DFT results

According to r²SCAN+rVV10, C12H9BrN2O in P-1 has an absolute value of eQV_zz/h at the bromine nucleus of 539 MHz and a position of the highest-frequency peak in the bromine NQR spectrum of 270 MHz. At the r2SCAN level, Pd6GaAs (palladium gallium arsenide) in P4/mmm, #123 shows a density of states at the Fermi level of 0.36 per eV per atom. According to r²SCAN+SOC, holes in ordered CuTe0.5Se1.5 in Cc, #9 (remark: The undoped crystal's own electrons and holes change the coefficient by 10 μV/K or more up to 10¹⁹ per cm³ at 600 K and up to 10²⁰ at 900 K, and the second set's often at heavier doping and lower temperature too. Those values hang on the gap, and on giving electrons and holes the same relaxation time. r2SCAN usually makes a gap too narrow. HSE06 gives these bands a gap of 0.97 eV) has a Seebeck coefficient at room temperature and a carrier concentration of 1e+18 cm⁻³ of 579 uV/K, a Seebeck coefficient at room temperature and a carrier concentration of 1e+19 cm⁻³ of 384 uV/K, a Seebeck coefficient at room temperature and a carrier concentration of 1e+20 cm⁻³ of 210 uV/K and a Seebeck coefficient at room temperature and a carrier concentration of 1e+21 cm⁻³ of 84 uV/K. At the r2SCAN level, LaFeN3 (lanthanum iron nitride) in P-1, #2 shows a shortest N–N distance of 1.26 angstrom, a first-neighbor distance r(Fe–N) of 1.78 angstrom and a first-neighbor distance r(La–N) of 2.53 angstrom. At the PBEsol level, Hf3PtCu2 intermetallic in P4/mmm, #123 shows a near-Fermi-level density of states (DOS, window half-width ≈ 0.2 eV) of 0.910 states/eV per atom, a shear modulus (VRH average) of 42.32 GPa, an E_Hill of 116.5 GPa, an elastic constant C11 of 199.4 GPa, an elastic constant C12 of 141.5 GPa and an elastic constant C13 of 138.4 GPa. According to PBEsol, NaAuS2 (sodium gold sulfide) in C2/m, #12 has a calculated band gap of 0.17 eV. According to r2SCAN, Cu6Zn5Ge (copper zinc germanide) in P2/m, #10 has a CIE 1976 lightness of 87, a CIELAB a* of 1, a CIELAB b* (+ yellow, − blue) of 8 and a C* of 8. According to r2SCAN, substitutional Pt on the Ni site in MoNiCu2 intermetallic in P4mm, #99 (on 1 of 8 sublattice sites) has an energy of substitution of -0.54 eV. At the r2SCAN level, Ca3In(BO3)3 in R-3, #148 shows a ΔHf of -2.85 eV per atom. According to r2SCAN, NaYCu2Sb2 in P-3m1 has an electron occupation of the 4d subshell per yttrium atom of 2.1, a mean energy of the filled yttrium 4d states measured from the Fermi level of -2.92 eV, an electron occupation of the 3d subshell per copper atom of 9.8, a mean energy of the filled copper 3d states measured from the Fermi level of -3.27 eV, an electron occupation of the 5s subshell per antimony atom of 1.6 and a mean energy of the filled antimony 5s states measured from the Fermi level of -9.89 eV. According to r2SCAN, ordered YGa1.5Al1.5 in R-3m, #166 has a shortest Al–Al distance of 2.68 angstrom, a first-neighbor distance r(Ga–Al) of 2.83 angstrom and a first-neighbor distance r(Y–Ga) of 2.99 angstrom. According to r2SCAN, La6Pd2Ga in Immm has a density of states at the Fermi level of 0.92 per eV per atom. According to GAM, TaCoAl intermetallic in Imma, #74 has a near-Fermi-level density of states (DOS, window half-width ≈ 0.2 eV) of 1.200 states/eV per atom. According to r²SCAN+rVV10 shifted to the HSE06 gap, C9H7CrNO3 in P-1, #2 has a long-wavelength index of refraction of 1.93, a high-frequency dielectric constant ε∞ of 3.73, a n at 589 nm of 2.01, a long-wavelength refractive-index anisotropy of 0.137, a birefringence Δn at 589 nm of 0.174 and a constringence of 17. At the HSE06 level, holes in RbSmS2 in R-3m shows a maximum power factor per unit relaxation time (PF/τ) at room temperature of 11 ×10¹⁰ W/(m K² s), a maximum power factor per unit relaxation time (PF/τ) at 600 K of 25 ×10¹⁰ W/(m K² s) and a maximum power factor per unit relaxation time (PF/τ) at 900 K of 48 ×10¹⁰ W/(m K² s). At the r²SCAN+D3(BJ) level, substitutional vanadium on the Mo site (next to 2 S, 3 Se and 1 Te) in Mo4S2Se5Te in Pm, #6 (on 1 of 16 sublattice sites) shows an energy of substitution of -0.02 eV.